DFT results

PET-OMAD-S (machine-learned potential) predicts that HfTe2 (hafnium ditelluride) [Fd-3m, cubic] has a unit-cell volume of 1410 Å³ and a number of formula units Z of 16. PBEsol gives C14 Mo2Co3Si a unit-cell volume of 140.5 Å³ and a number of formula units Z of 2. r2SCAN+rVV10 predicts that Li2MgAs2 [C2/m] has a unit-cell volume of 172.4 Å³ and a number of atoms in the cell of 10. r2SCAN predicts that Ba2Pd5Ge4 [Cmce, orthorhombic] has a unit-cell volume (Z = 4) of 930.2 Å³. LDA predicts that WMo3N2 [C2/m, monoclinic] has a unit-cell volume of 281.9 Å³, a number of atoms in the cell of 24 and a volume per atom of 11.75 Å³. MS2 gives BaPtSb2 [P2/m, monoclinic] a unit-cell volume of 114.7 Å³ and a number of formula units Z of 1. r2SCAN gives hexagonal niobium diboride a unit-cell volume (Z = 1) of 27.70 Å³. PBEsol gives VNbO4 [P-42_1m, tetragonal] a unit-cell volume (Z = 2) of 129.0 Å³.